## Co2O3 (cobalt oxide) [R-3c], NM calculation
DFT-r2SCAN results
theoretical VBM–CBM gap: 1.27 eV
lab value: Co2O3 (phase not stated): band gap = 1.8 eV (approximate value)

## Ba5MgGa2 intermetallic [I4/mcm]
DFT-r2SCAN results
⟨V_Bader⟩(Ba): 39.6 Å3
⟨V_Bader⟩(Mg): 70.8 Å3
⟨V_Bader⟩(Ga): 43.4 Å3